First-principles data

| formula | symmetry | functional | nearest neighbours (Mo–Se) [Å] |
|---|---|---|---|
| Mo15Se19 | R-3c | r2SCAN | 2.53 |